Compound  Space group  Functional  Remark  Result
Al1 Be1 Cu8 Ga6 Li7 Sc8  R3m  DFT-PBEsol  -  net magnetic moment 0.00 μB per formula unit
LiBeF3  C2  DFT (r2SCAN)  -  magnetic moment 0.00 μB/formula unit
Pb2TiNbO6  P4/mmm  RPBE  another spin order may be lower  magnetic moment per formula unit 0.52 μB
MnNiAs  P-62m  DFT (r2SCAN)  -  total magnetic moment 0.00 μB/formula unit
Cl4 Sn1  P-43m  rev-vdW-DF2  -  net magnetic moment 0.00 μB/formula unit
Gd1 K1 O2  R-3m  hybrid DFT (HSE06)  -  magnetic moment 0.00 μB per formula unit
Cs2ThBr6  Fm-3m  DFT (r2SCAN)  -  net moment 0.00 μB/formula unit
Ba2 Ga1 Pt1  R3m  DFT (r2SCAN)  -  net moment per formula unit 0.7 μB
Sc16 Se32 Sr7 Te1  C2/m  HSEsol  -  magnetic moment 0.00 μB/formula unit
Li1 O4 Ti1 V1  Imma  DFT (r2SCAN)  -  net magnetic moment 0.00 μB/formula unit
As4 F30 Ti1 Y2  P-1  DFT (r2SCAN)  -  total spin moment 0.00 μB/formula unit
Cr7 O48 Sb8 Sc1 Sr16  I4/m  r²SCAN+U  -  magnetic moment 3.00 μB per formula unit
tetragonal SrRuO3  I4/mcm  vdW-DF-C09  -  magnetic moment 1.31 μB/formula unit
KLiO  C2/c  hybrid DFT (HSE06)  -  total magnetic moment 0.00 μB/formula unit
Fe3Rh2Pd  P4/mmm  DFT (r2SCAN)  -  net magnetic moment 12.35 μB/formula unit
N-melilite (Y2Si3O3N4)  -  hybrid DFT (HSE06)  -  net moment 0.00 μB/formula unit
Cs4 F10 Ni3  Cmce  r²SCAN+U  -  net moment per formula unit 0.00 μB
Co1 Fe3 U2  R-3m  DFT (r2SCAN)  -  net magnetic moment per f.u. 1.91 μ_B
Cu1 O4 Se1  Cmcm  BLYP  other calculations of this phase find no net moment  total magnetic moment per formula unit 1.01 μB
Ag1 Se6 Ti3  R-3  DFT-PBEsol  -  total magnetic moment per formula unit 0.00 μB
BaIrAgH6  F-43m  DFT (r2SCAN)  -  total spin moment 0.00 μB/formula unit
Co1 Ge2 Pb3 Sc3  P-62m  DFT (LDA)  -  total moment μ_tot 0.00 μB per formula unit
B5 C1 Sc3  P-62m  DFT (r2SCAN)  -  magnetic moment per formula unit 0.00 μB
Mg2Ru5GaB2  Pmc21  DFT (r2SCAN)  -  magnetic moment 0.00 μB per formula unit